DFT results

Within r2SCAN meta-GGA, melt-quenched amorphous Fe51Co35Ta14 (remark: a learned potential made the glass; some cells are partly ordered) is found to have a constant-volume specific heat (harmonic approximation, 100 K) of 0.191 J g⁻¹ K⁻¹, a constant-volume specific heat (harmonic approximation, 150 K) of 0.252 J g⁻¹ K⁻¹, a constant-volume specific heat (harmonic approximation, 200 K) of 0.283 J g⁻¹ K⁻¹, a constant-volume specific heat (harmonic approximation, 250 K) of 0.299 J g⁻¹ K⁻¹, a constant-volume specific heat (harmonic approximation, 300 K) of 0.309 J g⁻¹ K⁻¹ and a constant-volume specific heat (harmonic approximation, 400 K) of 0.319 J g⁻¹ K⁻¹.
Within r²SCAN+rVV10, non-crystalline BSiOxNy (B:Si = 56:44, O:N = 94:6) (remark: a learned potential made the glass) is found to have a constant-volume specific heat (harmonic approximation, 100 K) of 0.293 J g⁻¹ K⁻¹, a constant-volume specific heat (harmonic approximation, 150 K) of 0.444 J g⁻¹ K⁻¹, a constant-volume specific heat (harmonic approximation, 200 K) of 0.579 J g⁻¹ K⁻¹, a constant-volume specific heat (harmonic approximation, 250 K) of 0.697 J g⁻¹ K⁻¹, a constant-volume specific heat (harmonic approximation, 300 K) of 0.801 J g⁻¹ K⁻¹ and a constant-volume specific heat (harmonic approximation, 400 K) of 0.968 J g⁻¹ K⁻¹.
Within r²SCAN+rVV10, amorphous Ge6Se74Te20 (remark: a learned potential made the glass) is found to have a constant-volume specific heat (harmonic approximation, 500 K) of 0.278 J g⁻¹ K⁻¹ and a constant-volume specific heat (harmonic approximation, 600 K) of 0.279 J g⁻¹ K⁻¹.
glassy As45Te55 was studied in r²SCAN+rVV10 (remark: a learned potential made the glass), where its constant-volume specific heat (harmonic approximation, 500 K) equals 0.237 J g⁻¹ K⁻¹ and its constant-volume specific heat (harmonic approximation, 600 K) equals 0.238 J g⁻¹ K⁻¹.
glassy 30.7Nb2O5–61.4TiO2–7.8SiO2 (mol%) was studied in r²SCAN+rVV10 (remark: a learned potential made the glass), where its constant-volume specific heat (harmonic approximation, 500 K) equals 0.681 J g⁻¹ K⁻¹ and its constant-volume specific heat (harmonic approximation, 600 K) equals 0.707 J g⁻¹ K⁻¹.
glassy Si88H12 (2.281 g/cc) was studied in r²SCAN+rVV10 (remark: a learned potential made the glass), where its constant-volume specific heat (harmonic approximation, 100 K) equals 0.302 J g⁻¹ K⁻¹, its constant-volume specific heat (harmonic approximation, 150 K) equals 0.469 J g⁻¹ K⁻¹, its constant-volume specific heat (harmonic approximation, 200 K) equals 0.598 J g⁻¹ K⁻¹, its constant-volume specific heat (harmonic approximation, 250 K) equals 0.691 J g⁻¹ K⁻¹, its constant-volume specific heat (harmonic approximation, 300 K) equals 0.756 J g⁻¹ K⁻¹ and its constant-volume specific heat (harmonic approximation, 400 K) equals 0.835 J g⁻¹ K⁻¹.
amorphous Ge31As28Se41 was studied in r²SCAN+rVV10 (remark: a learned potential made the glass), where its constant-volume specific heat (harmonic approximation, 100 K) equals 0.220 J g⁻¹ K⁻¹, its constant-volume specific heat (harmonic approximation, 150 K) equals 0.268 J g⁻¹ K⁻¹, its constant-volume specific heat (harmonic approximation, 200 K) equals 0.291 J g⁻¹ K⁻¹, its constant-volume specific heat (harmonic approximation, 250 K) equals 0.303 J g⁻¹ K⁻¹, its constant-volume specific heat (harmonic approximation, 300 K) equals 0.311 J g⁻¹ K⁻¹ and its constant-volume specific heat (harmonic approximation, 400 K) equals 0.318 J g⁻¹ K⁻¹.
glassy 80.2SnO2–7Ga2O3–12.8ZnO (mol%) was studied in r²SCAN+rVV10 (remark: a learned potential made the glass), where its constant-volume specific heat (harmonic approximation, 100 K) equals 0.165 J g⁻¹ K⁻¹, its constant-volume specific heat (harmonic approximation, 150 K) equals 0.246 J g⁻¹ K⁻¹, its constant-volume specific heat (harmonic approximation, 200 K) equals 0.310 J g⁻¹ K⁻¹, its constant-volume specific heat (harmonic approximation, 250 K) equals 0.358 J g⁻¹ K⁻¹, its constant-volume specific heat (harmonic approximation, 300 K) equals 0.393 J g⁻¹ K⁻¹ and its constant-volume specific heat (harmonic approximation, 400 K) equals 0.438 J g⁻¹ K⁻¹.
Within r²SCAN+rVV10, amorphous Hf57Si35Mg8 oxide (remark: a learned potential made the glass) is found to have a constant-volume specific heat (harmonic approximation, 100 K) of 0.141 J g⁻¹ K⁻¹, a constant-volume specific heat (harmonic approximation, 150 K) of 0.213 J g⁻¹ K⁻¹, a constant-volume specific heat (harmonic approximation, 200 K) of 0.271 J g⁻¹ K⁻¹, a constant-volume specific heat (harmonic approximation, 250 K) of 0.316 J g⁻¹ K⁻¹, a constant-volume specific heat (harmonic approximation, 300 K) of 0.352 J g⁻¹ K⁻¹ and a constant-volume specific heat (harmonic approximation, 400 K) of 0.401 J g⁻¹ K⁻¹.
amorphous In52Si28W20 oxide was studied in r²SCAN+rVV10 (remark: a learned potential made the glass), where its constant-volume specific heat (harmonic approximation, 500 K) equals 0.465 J g⁻¹ K⁻¹ and its constant-volume specific heat (harmonic approximation, 600 K) equals 0.484 J g⁻¹ K⁻¹.
Within r²SCAN+rVV10, glassy 62.9SnO2–14.3Ga2O3–22.9SiO2 (mol%) (remark: a learned potential made the glass) is found to have a constant-volume specific heat (harmonic approximation, 100 K) of 0.173 J g⁻¹ K⁻¹, a constant-volume specific heat (harmonic approximation, 150 K) of 0.263 J g⁻¹ K⁻¹, a constant-volume specific heat (harmonic approximation, 200 K) of 0.335 J g⁻¹ K⁻¹, a constant-volume specific heat (harmonic approximation, 250 K) of 0.391 J g⁻¹ K⁻¹, a constant-volume specific heat (harmonic approximation, 300 K) of 0.433 J g⁻¹ K⁻¹ and a constant-volume specific heat (harmonic approximation, 400 K) of 0.490 J g⁻¹ K⁻¹.
amorphous B2O3 was studied in r²SCAN+rVV10 (remark: a learned potential made the glass), where its constant-volume specific heat (harmonic approximation, 100 K) equals 0.360 J g⁻¹ K⁻¹, its constant-volume specific heat (harmonic approximation, 150 K) equals 0.507 J g⁻¹ K⁻¹, its constant-volume specific heat (harmonic approximation, 200 K) equals 0.647 J g⁻¹ K⁻¹, its constant-volume specific heat (harmonic approximation, 250 K) equals 0.776 J g⁻¹ K⁻¹, its constant-volume specific heat (harmonic approximation, 300 K) equals 0.892 J g⁻¹ K⁻¹ and its constant-volume specific heat (harmonic approximation, 400 K) equals 1.09 J g⁻¹ K⁻¹.
glassy 10SiO2–90TeO2 (mol%) was studied in r²SCAN+rVV10 (remark: a learned potential made the glass), where its constant-volume specific heat (harmonic approximation, 100 K) equals 0.187 J g⁻¹ K⁻¹, its constant-volume specific heat (harmonic approximation, 150 K) equals 0.260 J g⁻¹ K⁻¹, its constant-volume specific heat (harmonic approximation, 200 K) equals 0.314 J g⁻¹ K⁻¹, its constant-volume specific heat (harmonic approximation, 250 K) equals 0.354 J g⁻¹ K⁻¹, its constant-volume specific heat (harmonic approximation, 300 K) equals 0.384 J g⁻¹ K⁻¹ and its constant-volume specific heat (harmonic approximation, 400 K) equals 0.423 J g⁻¹ K⁻¹.
glassy As42Ge13Te25Se20 was studied in r²SCAN+rVV10 (remark: a learned potential made the glass), where its constant-volume specific heat (harmonic approximation, 100 K) equals 0.201 J g⁻¹ K⁻¹, its constant-volume specific heat (harmonic approximation, 150 K) equals 0.237 J g⁻¹ K⁻¹, its constant-volume specific heat (harmonic approximation, 200 K) equals 0.255 J g⁻¹ K⁻¹, its constant-volume specific heat (harmonic approximation, 250 K) equals 0.264 J g⁻¹ K⁻¹, its constant-volume specific heat (harmonic approximation, 300 K) equals 0.269 J g⁻¹ K⁻¹ and its constant-volume specific heat (harmonic approximation, 400 K) equals 0.274 J g⁻¹ K⁻¹.
Within r2SCAN meta-GGA, melt-quenched amorphous Co68Nb18Fe14 (remark: a learned potential made the glass; some cells are partly ordered) is found to have a constant-volume specific heat (harmonic approximation, 500 K) of 0.375 J g⁻¹ K⁻¹ and a constant-volume specific heat (harmonic approximation, 600 K) of 0.379 J g⁻¹ K⁻¹.
Within r2SCAN meta-GGA, amorphous Fe52P25Co23 (remark: a learned potential made the glass) is found to have a constant-volume specific heat (harmonic approximation, 500 K) of 0.476 J g⁻¹ K⁻¹ and a constant-volume specific heat (harmonic approximation, 600 K) of 0.482 J g⁻¹ K⁻¹.
melt-quenched amorphous Zr66.7Co33.3 was studied in r2SCAN meta-GGA (remark: a learned potential made the glass), where its constant-volume specific heat (harmonic approximation, 100 K) equals 0.220 J g⁻¹ K⁻¹, its constant-volume specific heat (harmonic approximation, 150 K) equals 0.263 J g⁻¹ K⁻¹, its constant-volume specific heat (harmonic approximation, 200 K) equals 0.282 J g⁻¹ K⁻¹, its constant-volume specific heat (harmonic approximation, 250 K) equals 0.292 J g⁻¹ K⁻¹, its constant-volume specific heat (harmonic approximation, 300 K) equals 0.297 J g⁻¹ K⁻¹ and its constant-volume specific heat (harmonic approximation, 400 K) equals 0.303 J g⁻¹ K⁻¹.
glassy Si60B27N13 (2.103 g/cc) was studied in r²SCAN+rVV10 (remark: a learned potential made the glass), where its constant-volume specific heat (harmonic approximation, 500 K) equals 0.986 J g⁻¹ K⁻¹ and its constant-volume specific heat (harmonic approximation, 600 K) equals 1.03 J g⁻¹ K⁻¹.
melt-quenched amorphous Co60Si20Zr12Mo8 was studied in r2SCAN meta-GGA (remark: a learned potential made the glass), where its constant-volume specific heat (harmonic approximation, 500 K) equals 0.403 J g⁻¹ K⁻¹ and its constant-volume specific heat (harmonic approximation, 600 K) equals 0.408 J g⁻¹ K⁻¹.
glassy 77.3TiO2–14.7Al2O3–8La2O3 (mol%) was studied in r²SCAN+rVV10 (remark: a learned potential made the glass), where its constant-volume specific heat (harmonic approximation, 500 K) equals 0.732 J g⁻¹ K⁻¹ and its constant-volume specific heat (harmonic approximation, 600 K) equals 0.761 J g⁻¹ K⁻¹.
glassy In8Se61S31 was studied in r²SCAN+rVV10 (remark: a learned potential made the glass), where its constant-volume specific heat (harmonic approximation, 100 K) equals 0.247 J g⁻¹ K⁻¹, its constant-volume specific heat (harmonic approximation, 150 K) equals 0.295 J g⁻¹ K⁻¹, its constant-volume specific heat (harmonic approximation, 200 K) equals 0.322 J g⁻¹ K⁻¹, its constant-volume specific heat (harmonic approximation, 250 K) equals 0.337 J g⁻¹ K⁻¹, its constant-volume specific heat (harmonic approximation, 300 K) equals 0.346 J g⁻¹ K⁻¹ and its constant-volume specific heat (harmonic approximation, 400 K) equals 0.356 J g⁻¹ K⁻¹.
Within r²SCAN+rVV10, amorphous Ti46Nb32Ta22 oxide (remark: a learned potential made the glass) is found to have a constant-volume specific heat (harmonic approximation, 100 K) of 0.184 J g⁻¹ K⁻¹, a constant-volume specific heat (harmonic approximation, 150 K) of 0.284 J g⁻¹ K⁻¹, a constant-volume specific heat (harmonic approximation, 200 K) of 0.363 J g⁻¹ K⁻¹, a constant-volume specific heat (harmonic approximation, 250 K) of 0.423 J g⁻¹ K⁻¹, a constant-volume specific heat (harmonic approximation, 300 K) of 0.467 J g⁻¹ K⁻¹ and a constant-volume specific heat (harmonic approximation, 400 K) of 0.525 J g⁻¹ K⁻¹.
Within r²SCAN+rVV10, glassy B70N30 (3.190 g/cc) (remark: a learned potential made the glass; the glass is under strong stress) is found to have a constant-volume specific heat (harmonic approximation, 100 K) of 0.0828 J g⁻¹ K⁻¹, a constant-volume specific heat (harmonic approximation, 150 K) of 0.232 J g⁻¹ K⁻¹, a constant-volume specific heat (harmonic approximation, 200 K) of 0.425 J g⁻¹ K⁻¹, a constant-volume specific heat (harmonic approximation, 250 K) of 0.630 J g⁻¹ K⁻¹, a constant-volume specific heat (harmonic approximation, 300 K) of 0.826 J g⁻¹ K⁻¹ and a constant-volume specific heat (harmonic approximation, 400 K) of 1.16 J g⁻¹ K⁻¹.
glassy Si36N35C29 (2.756 g/cc) was studied in r²SCAN+rVV10 (remark: a learned potential made the glass), where its constant-volume specific heat (harmonic approximation, 500 K) equals 1.02 J g⁻¹ K⁻¹ and its constant-volume specific heat (harmonic approximation, 600 K) equals 1.10 J g⁻¹ K⁻¹.
amorphous Zn40In28Hf18Ge14 oxide was studied in r²SCAN+rVV10 (remark: a learned potential made the glass), where its constant-volume specific heat (harmonic approximation, 100 K) equals 0.177 J g⁻¹ K⁻¹, its constant-volume specific heat (harmonic approximation, 150 K) equals 0.253 J g⁻¹ K⁻¹, its constant-volume specific heat (harmonic approximation, 200 K) equals 0.311 J g⁻¹ K⁻¹, its constant-volume specific heat (harmonic approximation, 250 K) equals 0.354 J g⁻¹ K⁻¹, its constant-volume specific heat (harmonic approximation, 300 K) equals 0.385 J g⁻¹ K⁻¹ and its constant-volume specific heat (harmonic approximation, 400 K) equals 0.424 J g⁻¹ K⁻¹.
Within r2SCAN meta-GGA, melt-quenched amorphous W76P24 (remark: a learned potential made the glass) is found to have a constant-volume specific heat (harmonic approximation, 100 K) of 0.104 J g⁻¹ K⁻¹, a constant-volume specific heat (harmonic approximation, 150 K) of 0.129 J g⁻¹ K⁻¹, a constant-volume specific heat (harmonic approximation, 200 K) of 0.143 J g⁻¹ K⁻¹, a constant-volume specific heat (harmonic approximation, 250 K) of 0.151 J g⁻¹ K⁻¹, a constant-volume specific heat (harmonic approximation, 300 K) of 0.156 J g⁻¹ K⁻¹ and a constant-volume specific heat (harmonic approximation, 400 K) of 0.162 J g⁻¹ K⁻¹.
Within r2SCAN meta-GGA, melt-quenched amorphous Co65Zr15Fe14B6 (remark: a learned potential made the glass) is found to have a constant-volume specific heat (harmonic approximation, 500 K) of 0.399 J g⁻¹ K⁻¹ and a constant-volume specific heat (harmonic approximation, 600 K) of 0.403 J g⁻¹ K⁻¹.
Within r²SCAN+rVV10, amorphous B44Si34C22 at 2.098 g/cm³ (remark: a learned potential made the glass; the alloy has partly unmixed) is found to have a constant-volume specific heat (harmonic approximation, 100 K) of 0.239 J g⁻¹ K⁻¹, a constant-volume specific heat (harmonic approximation, 150 K) of 0.446 J g⁻¹ K⁻¹, a constant-volume specific heat (harmonic approximation, 200 K) of 0.632 J g⁻¹ K⁻¹, a constant-volume specific heat (harmonic approximation, 250 K) of 0.787 J g⁻¹ K⁻¹, a constant-volume specific heat (harmonic approximation, 300 K) of 0.911 J g⁻¹ K⁻¹ and a constant-volume specific heat (harmonic approximation, 400 K) of 1.09 J g⁻¹ K⁻¹.
glassy Ge24Sb19Se44S13 was studied in r²SCAN+rVV10 (remark: a learned potential made the glass), where its constant-volume specific heat (harmonic approximation, 100 K) equals 0.215 J g⁻¹ K⁻¹, its constant-volume specific heat (harmonic approximation, 150 K) equals 0.257 J g⁻¹ K⁻¹, its constant-volume specific heat (harmonic approximation, 200 K) equals 0.278 J g⁻¹ K⁻¹, its constant-volume specific heat (harmonic approximation, 250 K) equals 0.290 J g⁻¹ K⁻¹, its constant-volume specific heat (harmonic approximation, 300 K) equals 0.297 J g⁻¹ K⁻¹ and its constant-volume specific heat (harmonic approximation, 400 K) equals 0.304 J g⁻¹ K⁻¹.
Within r2SCAN meta-GGA, amorphous Fe67Co18Nb8B7 (remark: a learned potential made the glass; some cells are partly ordered) is found to have a constant-volume specific heat (harmonic approximation, 500 K) of 0.427 J g⁻¹ K⁻¹ and a constant-volume specific heat (harmonic approximation, 600 K) of 0.432 J g⁻¹ K⁻¹.
glassy C76H14B10 (1.926 g/cc) was studied in r²SCAN+rVV10 (remark: a learned potential made the glass), where its constant-volume specific heat (harmonic approximation, 500 K) equals 1.42 J g⁻¹ K⁻¹ and its constant-volume specific heat (harmonic approximation, 600 K) equals 1.61 J g⁻¹ K⁻¹.
glassy Ge36Sb16Te31Se17 was studied in r²SCAN+rVV10 (remark: a learned potential made the glass), where its constant-volume specific heat (harmonic approximation, 100 K) equals 0.194 J g⁻¹ K⁻¹, its constant-volume specific heat (harmonic approximation, 150 K) equals 0.222 J g⁻¹ K⁻¹, its constant-volume specific heat (harmonic approximation, 200 K) equals 0.234 J g⁻¹ K⁻¹, its constant-volume specific heat (harmonic approximation, 250 K) equals 0.241 J g⁻¹ K⁻¹, its constant-volume specific heat (harmonic approximation, 300 K) equals 0.244 J g⁻¹ K⁻¹ and its constant-volume specific heat (harmonic approximation, 400 K) equals 0.248 J g⁻¹ K⁻¹.